DFT results

We ran HSE06 hybrid DFT on Ag4WO5 in I4 and found that its average volume per atom is 15.9 A^3/atom.
We ran a photodiode's simulation (drift-diffusion, with HSE06's gap and AMSET on r²SCAN+U's bands) on ilmenite-type CuVO3 in #148 (wavelength: 1000, thickness: 2500, diameter: 30, bias: 5, gap: HSE06, bands: semilocal) and found that its quantum efficiency at a wavelength of 1000 nm is 0.00 % and its η × f_3dB is 0.00 GHz.
We ran r2SCAN meta-GGA on BaSr3Ge2 in #26 (T = 600 K) and found that its wavenumber below which modes carry 50% of the heat in a polycrystal with 100 nm grains is 36 cm^-1 and its wavenumber below which modes carry 90% of the heat in a polycrystal with 100 nm grains is 110 cm^-1.
We ran r²SCAN+rVV10 on the (001) surface of Ba4MnCu4Ga in P2/m and found that its work function φ is 2.65 eV.